First-principles data

According to PET-MAD-S 1.6 (machine-learned potential), tetragonal AlIn₂N₃ (space group I4̄m2) has a unit-cell volume (12 atoms) of 163.9 Å³.

At the r2SCAN+rVV10 level, rhombohedral Ag₂Pt₃ (space group R3̄m) shows a unit-cell volume (hexagonal axes) of 234.6 Å³, a number of atoms in the cell of 15 and a volume per atom of 15.64 Å³.

At the r2SCAN+rVV10 level, orthorhombic NbP₂Se₇ (space group Cmce) shows a unit-cell volume (80 atoms) of 2081 Å³.

According to r2SCAN+rVV10, C2F6O3 (space group P-1) has a unit-cell volume (Z = 2) of 253.9 Å³.

At the PBEsol level, trigonal Rh₂PbS₆ (space group P3̄1m) shows a unit-cell volume of 168.4 Å³ and a number of atoms in the cell of 9.

According to PET-OMat-S (machine-learned potential), tetragonal Cu₂Y₂Zn (space group P4/mbm) has a unit-cell volume of 202.0 Å³, a number of atoms in the cell of 10 and a volume per atom of 20.20 Å³.

At the HSE06 level, RhCd2Zn3 (space group P4/mmm) shows a unit-cell volume (Z = 1) of 99.64 Å³.

According to LDA, monoclinic PbSi₇C₅Ge₃ (space group Pm) has a unit-cell volume of 228.7 Å³ and a number of atoms in the cell of 16.

According to GFN1-xTB (tight binding), cubic silver bromide (space group F4̄3m) has a unit-cell volume of 253.0 Å³, a number of atoms in the cell of 8 and a volume per atom of 31.63 Å³.

At the r2SCAN level, HgIrF6 (space group R-3) shows a unit-cell volume (hexagonal axes, 24 atoms) of 343.0 Å³.

At the r2SCAN level, monoclinic CdLi₂SiSeTe₃ (space group Cm) shows a unit-cell volume of 460.3 Å³ and a number of atoms in the cell of 16.

According to SevenNet-0 (machine-learned potential), rhombohedral Sc₄SeO₂ (space group R3̄m) (remark: doubtful: it relaxed to a cell whose proportions differ from the given one's by over 8%) has a unit-cell volume (hexagonal axes) of 315.4 Å³ and a number of formula units Z of 3.

At the r2SCAN level, Li8Mg (space group I4/mmm) shows a unit-cell volume (Z = 2) of 373.9 Å³ and a volume per atom of 20.77 Å³.

At the PET-OMat-S (machine-learned potential) level, tetragonal Ti₂ZrHfO₈ (space group P422) shows a unit-cell volume of 128.1 Å³ and a number of atoms in the cell of 12.

According to PBEsol, tetragonal Na₂KCsSeTe (space group P4mm) has a unit-cell volume of 201.9 Å³ and a number of formula units Z of 1.

At the HSE06 level, monoclinic Zn₂Mg₃PbSe₆ (space group Cm) shows a unit-cell volume (24 atoms) of 600.7 Å³.

At the r2SCAN+U level, trigonal CrScTeO₆ (space group P3̄1c) shows a unit-cell volume (Z = 2) of 201.4 Å³ and a volume per atom of 11.19 Å³.

According to PBE, Cd2ZnTe3 (space group Cm) has a unit-cell volume (Z = 4) of 814.3 Å³.

At the PET-OMAD-S (machine-learned potential) level, monoclinic Ba₄I₇Cl (space group Pm) shows a unit-cell volume of 468.0 Å³ and a number of formula units Z of 1.

According to B3LYP, K3NaSn3Se8 (space group P4/nbm) has a unit-cell volume of 1026 Å³, a number of atoms in the cell of 30 and a volume per atom of 34.21 Å³.

According to r2SCAN+D3(BJ), orthorhombic ZnMg₃O₄ (space group Imm2) has a unit-cell volume (16 atoms) of 175.0 Å³.

At the MACE-MPA-0 (machine-learned potential) level, tetragonal NbZr₂VO₈ (space group I4̄) shows a unit-cell volume of 272.4 Å³ and a number of formula units Z of 2.

At the SevenNet-l3i5 (machine-learned potential) level, orthorhombic lanthanum tantalate (space group Cmc2₁) shows a unit-cell volume of 337.2 Å³ and a number of atoms in the cell of 24.

At the r2SCAN+rVV10 level, orthorhombic Li₂Sb (space group Cmcm) shows a unit-cell volume of 487.7 Å³ and a number of atoms in the cell of 24.

According to PBE, trigonal AlInN₂ (space group P3m1) has a unit-cell volume (4 atoms) of 52.97 Å³.

According to HSE06, monoclinic K₃CsRbF₅ (space group Cm) has a unit-cell volume of 435.8 Å³ and a number of formula units Z of 2.

According to r2SCAN+rVV10, tetragonal TaTiS (space group P4/nmm) has a unit-cell volume (Z = 2) of 100.1 Å³.

According to r2SCAN, cubic AlCa₂AsO₆ (space group Fm3̄m) has a unit-cell volume (40 atoms) of 402.9 Å³.

According to EAM (force field), Co3Ag2Cu (space group P3m1) has a unit-cell volume (12 atoms) of 161.8 Å³.

At the HSE06 level, CdZn2HgSe3Te (space group Cc) shows a unit-cell volume of 881.3 Å³ and a number of formula units Z of 4.

At the r2SCAN level, trigonal IrSc₂O₆ (space group P321) shows a unit-cell volume of 315.6 Å³ and a number of atoms in the cell of 27.

At the PBEsol level, orthorhombic ZnNb₄ (space group Fmmm) shows a unit-cell volume of 336.9 Å³, a number of formula units Z of 4 and a volume per atom of 16.85 Å³.